Simulation summary

| crystal | symmetry | method | remark | result |
|---|---|---|---|---|
| defect chalcopyrite ZnGa2Te4 | I-4 | PET-OMAD-S (machine-learned potential) | - | unit cell volume (Z = 2) 413.4 Å³ |
| IrRu4Ni3 | P2/m | PET-OMat-S (machine-learned potential) | - | unit cell volume (Z = 1) 103.6 Å³; volume per atom 12.95 Å³ |
| tantalum arsenide | I4_1md | DFT (PBEsol) | - | unit cell volume (8 atoms) 136.8 Å³ |
| EuPd2Pt2Ag | Imm2 | SevenNet-0 (machine-learned potential) | - | unit cell volume 222.9 Å³; number of formula units Z 2; volume per atom 18.58 Å³ |
| CsCdH3 | Pm-3m | r2SCAN meta-GGA | - | unit cell volume (Z = 1) 79.62 Å³ |
| cesium hexafluoroaluminate | R-3 | r2SCAN meta-GGA | - | unit cell volume (hexagonal axes, Z = 3) 596.4 Å³ |
| Mg5S2Se2Te | R3m | DFT (PBEsol) | - | unit cell volume (hexagonal axes, 30 atoms) 777.5 Å³; volume per atom 25.92 Å³ |
| 2H-vanadium diselenide | - | r2SCAN+D4 | - | unit cell volume 124.3 Å³; number of formula units Z 2; volume per atom 20.71 Å³ |
| Li3SrInTe4 | P-43m | DFT-LDA | - | unit cell volume (9 atoms) 286.4 Å³; volume per atom 31.83 Å³ |
| HfZrN2 | P4/mmm | r2SCAN meta-GGA | - | unit cell volume 47.28 Å³; number of formula units Z 1 |
| C2H10N2OS3W | P2_1/c | PET-OMat-S+D3(BJ) (machine-learned potential) | doubtful: it relaxed to a cell whose proportions differ from the given one's by over 8% | unit cell volume 853.0 Å³; number of formula units Z 4 |
| GdIn3 | Pm-3m | r2SCAN meta-GGA | - | unit cell volume 100.1 Å³; number of formula units Z 1; volume per atom 25.02 Å³ |